Simulation summary

hexagonal Ni4BiSb3 (P-6m2) | r²SCAN | net magnetisation: 0.00 μB per formula unit
monoclinic BaFe2P2Br2 (C2/m) | GGA-PBEsol (remark: another spin order may be lower) | net magnetisation: 2.68 μB per formula unit
KOsO2F2 (I4/mcm) | r2SCAN+rVV10 | net magnetisation: 0.00 μB per formula unit
Pd3Ga (Pm-3m) | r²SCAN | net magnetisation: 0.00 μB per formula unit
cubic Lu3ThP4 (Pm-3m) | r²SCAN | net magnetisation: 0.00 μB per formula unit
Li2Sc2CS2 (R-3m) | r²SCAN | net magnetisation: 0.00 μB per formula unit
rhombohedral Sm2SnI2 (R-3m) | r2SCAN+rVV10 (remark: 4f moments left out) | net magnetisation: 0.00 μB per formula unit
orthorhombic Cs3CoCl5 (Pnma) | r2SCAN+U+rVV10 (remark: the magnetic order is undecided) | net magnetisation: 0.00 μB per formula unit
monoclinic Ce6O5N (C2/m) | r²SCAN | net magnetisation: 0.00 μB per formula unit
tetragonal CuCo7 (P4/mmm) | GGA-PBEsol (remark: doubtful; another spin order may be lower) | net magnetisation: 11.27 μB per formula unit
trigonal LiNpCu2P2 (P-3m1) | r²SCAN | net magnetisation: 3.98 μB per formula unit
monoclinic AgGeSiP3 (Cm) | r2SCAN+rVV10 | net magnetisation: 0.00 μB per formula unit